{"formula": "Ag3SO4F", "sg": "P-43m", "xc": "HSE", "remark": "without LO-TO splitting", "maximum zone-center phonon frequency (no LO-TO splitting) [cm-1]": 1083}
{"formula": "Ga2Mg2Te2S3", "sg": "P-3m1", "xc": "r2SCAN+rVV10", "average Bader charge of Mg [e]": 1.71, "average Bader charge of Ga [e]": 0.89, "average Bader charge of Te [e]": -0.49, "average Bader charge of S [e]": -1.41}
{"formula": "B2Al3P3Sb2", "sg": "R3m", "xc": "GGA-PBEsol", "lowest optical-branch frequency at the BZ center (negative for an imaginary mode) [cm-1]": 39.56}
{"formula": "In4NaRb", "sg": "P6/mmm", "xc": "r²SCAN", "real part ε1 of the complex permittivity for 633 nm light": 6.9, "imaginary part of the dielectric function at 633 nm": 35}
{"formula": "C2H2Cl4", "sg": "P21/c", "case": "at p = 1 GPa", "xc": "r2SCAN+D3(BJ)", "remark": "without LO-TO splitting", "maximum zone-center phonon frequency (no LO-TO splitting) [cm-1]": 3116}
{"formula": "(111) AuLiGe2Cl6 surface", "sg": "Pa-3", "xc": "r²SCAN", "surface energy [J/m²]": 0.12}
{"formula": "TaLaBa2O6", "sg": "P21/c", "xc": "r²SCAN", "shortest Ta–O distance [Å]": 2.00, "shortest La–O distance [Å]": 2.39, "shortest Ba–O distance [Å]": 2.70}
{"formula": "CoSrSi", "sg": "P4/nmm", "xc": "r²SCAN", "plasma frequency along the a axis [eV]": 3.2, "ħω_p,c [eV]": 3.5}
{"formula": "Ti5BaO11", "sg": "P21/c", "xc": "r²SCAN", "Frohlich constant for electrons": 3.84, "binding energy of the electron polaron [meV]": 332, "hole–LO-phonon Fröhlich coupling αh": 3.64, "E_bind of the hole polaron [meV]": 313, "⟨ħω_LO⟩ [meV]": 82}
{"formula": "InPdLa", "sg": "P-6m2", "xc": "HSE", "remark": "doubtful: it includes the strain energy of another functional's geometry", "formation enthalpy [eV per atom]": -0.85}
{"formula": "Li6Br5Cl", "sg": "C2/m", "xc": "r²SCAN", "EFG tensor eigenvalue Vzz for Cl [×10²¹ V/m²]": 0.111, "EFG asymmetry parameter η at the Cl site": 0.37, "absolute value of eQV_zz/h at the chlorine nucleus [MHz]": 0.220, "highest ν_NQR(Cl) [MHz]": 0.112}
{"formula": "ScCeS3", "sg": "Cmcm", "xc": "HSE", "calculated band gap Eg [eV]": 1.14}
{"formula": "(112) TaCu6O8 surface", "sg": "I422", "xc": "r²SCAN", "surface IP [eV]": 5.57}
{"formula": "Zr3Ti3Ge2Si", "sg": "P-62m", "xc": "r²SCAN", "elastic tensor component C11 [GPa]": 257, "elastic tensor component C12 [GPa]": 70.2, "elastic tensor component C13 [GPa]": 104, "elastic tensor component C33 [GPa]": 187, "elastic tensor component C44 [GPa]": 106}
{"formula": "PtCoRuV", "sg": "P-1", "xc": "HSEsol", "average volume per atom [Å3/atom]": 12.4}
{"formula": "Mn2TeSe3", "sg": "Pm", "xc": "r2SCAN+rVV10", "shortest Mn–Se distance [Å]": 2.48, "shortest Mn–Te distance [Å]": 2.69}
{"formula": "Sr2PtInO6", "sg": "P21/c", "xc": "r²SCAN", "average volume per atom [Å3/atom]": 13.2}
{"formula": "CoTi4Si", "sg": "P4/mcc", "xc": "r²SCAN", "E_coh per atom [eV per atom]": 5.09, "mass per unit volume [g/cm^3]": 5.10}
{"formula": "Li2Ga2GeS6", "sg": "Fdd2", "case": "electrons", "xc": "HSE06 with spin–orbit coupling", "absolute Seebeck coefficient S(T = 900 K) at doping level N = 1e+18 cm⁻³ [uV/K]": -721, "absolute Seebeck coefficient S(T = 900 K) at doping level N = 1e+19 cm⁻³ [uV/K]": -523, "absolute Seebeck coefficient S(T = 900 K) at doping level N = 1e+20 cm⁻³ [uV/K]": -325, "absolute Seebeck coefficient S(T = 900 K) at doping level N = 1e+21 cm⁻³ [uV/K]": -128}
{"formula": "ScAuSrSe3", "sg": "P21/m", "xc": "HSE06 with spin–orbit coupling", "carrier concentration n = p in the undoped material at 300 K [cm^-3]": 6.2e+14, "carrier concentration n = p in the undoped material at 600 K [cm^-3]": 2.9e+17, "carrier concentration n = p in the undoped material at 900 K [cm^-3]": 3e+18}
{"formula": "SnCuAgF6", "sg": "P-31c", "xc": "r²SCAN", "DOS at EF with SOC [per eV per atom]": 0.30}
{"formula": "ZnCa", "sg": "Cmcm", "xc": "r²SCAN", "real part ε1 of the complex permittivity for 633 nm light": -11, "imaginary part of the dielectric function at 633 nm": 7.4}
{"formula": "Pd2MgSr2", "sg": "Fdd2", "xc": "r²SCAN", "strontium 4d density of states at the Fermi energy per eV per strontium atom": 0.45, "palladium 4d density of states at the Fermi energy per eV per palladium atom": 0.11}
{"formula": "Yb2O5C", "sg": "Cmcm", "xc": "r²SCAN", "formation energy relative to the convex hull [meV per atom]": 0.0, "E_coh per atom [eV per atom]": 6.01, "mass per unit volume [g/cm^3]": 7.83, "formation enthalpy with spin-orbit coupling [eV per atom]": -2.802}
{"formula": "CeRbCl5", "sg": "C2/c", "xc": "r2SCAN+rVV10", "formation energy relative to the convex hull [meV per atom]": 54, "E_coh per atom [eV per atom]": 3.97, "mass per unit volume [g/cm^3]": 3.12}
{"formula": "ZrHfO4", "sg": "Cmmm", "case": "Si_Zr center, in the growth limit that most favours this defect", "xc": "r2SCAN with HSE06 band edges", "remark": "further charges may be stable", "charge-state +2 formation energy (EF at the VB maximum) [eV]": 1.36, "charge-state +1 formation energy (EF at the VB maximum) [eV]": 1.44, "charge-state 0 formation energy (EF at the VB maximum) [eV]": 2.43}
{"formula": "C6H7ClN2O2", "sg": "P-1", "xc": "r2SCAN+rVV10", "formation energy relative to the convex hull [meV per atom]": 160, "E_coh per atom [eV per atom]": 4.82, "mass per unit volume [g/cm^3]": 1.58}
{"formula": "Ni14CrV", "sg": "P4/mmm", "xc": "r²SCAN", "EFG tensor eigenvalue Vzz for V [×10²¹ V/m²]": -0.18, "EFG asymmetry parameter η at the V site": 0.00, "absolute value of eQV_zz/h at the vanadium nucleus [MHz]": 0.225, "highest ν_NQR(V) [MHz]": 0.048, "EFG tensor eigenvalue Vzz for Cr [×10²¹ V/m²]": 1.08, "EFG asymmetry parameter η at the Cr site": 0.00}
{"formula": "Ge11Si5", "sg": "P3m1", "xc": "SOGGA", "remark": "doubtful: the gap is so narrow that the bands may be crossed or inverted", "calculated Eg^dir [eV]": 0.233}
{"formula": "Pd3Sn2Sb", "sg": "Cmcm", "xc": "r²SCAN", "small-sphere absorption in water over the 400–700 nm range [μm²/μm³]": 20, "small-sphere absorption in water over the 700–1350 nm range [μm²/μm³]": 5.1}
{"formula": "MoW2N6", "sg": "C222", "xc": "GGA-PBEsol", "isotropic aggregate VS [km s⁻¹]": 2.130, "elastic-constant Debye temperature TD [K]": 261.4}
{"formula": "AgTlRbBr6", "sg": "C2", "xc": "HSE", "calculated Eg (direct) [eV]": 1.30, "calculated Eg (with SOC) [eV]": 1.13}